{"formula": "MnFe3Al2", "sg": "P-3m1", "xc": "DFT-r2SCAN", "unit cell volume [Å³]": 150.2, "number of formula units Z": 2}
{"formula": "SnC", "sg": "P-4m2", "xc": "PET-OMAD-S (machine-learned potential)", "unit cell volume (8 atoms) [Å³]": 140.0}
{"formula": "CaTi2Ga2", "sg": "P4/nmm", "xc": "DFT-PBEsol", "unit cell volume [Å³]": 202.7, "number of atoms in the cell": 10}
{"formula": "Rb4OBr2", "sg": "I4/mmm", "xc": "DFT-r2SCAN", "unit cell volume (Z = 2) [Å³]": 517.0}
{"formula": "Mg4In2N", "sg": "Cmmm", "xc": "DFT-r2SCAN", "unit-cell volume (14 atoms) [Å³]": 254.1, "volume per atom [Å³]": 18.15}
{"formula": "PtPdZnGa", "sg": "P4mm", "xc": "HSEsol", "unit cell volume [Å³]": 56.01, "number of formula units Z": 1}
{"formula": "Ac(CN2)Br", "sg": "P21/m", "xc": "DFT-r2SCAN", "unit cell volume (Z = 2) [Å³]": 184.3, "volume per atom [Å³]": 18.43}
{"formula": "AuAg2In", "sg": "Pmmm", "xc": "DFT-PBEsol", "volume of the unit cell (4 atoms) [Å³]": 71.12}
{"formula": "tetragonal BaC2", "xc": "DFT-r2SCAN", "conventional cell volume [Å³]": 138.8, "number of atoms in the cell": 6}
{"formula": "TlSbTe2", "sg": "R3m", "xc": "PBE0", "unit-cell volume (hexagonal axes, Z = 3) [Å³]": 411.9}
{"formula": "Fe8Co3Au", "sg": "P4/mmm", "xc": "DFT-r2SCAN", "unit-cell volume (Z = 1) [Å³]": 145.2}
{"formula": "YNiB4", "sg": "Cmmm", "xc": "DFT-r2SCAN", "conventional cell volume [Å³]": 230.6, "number of atoms in the cell": 24}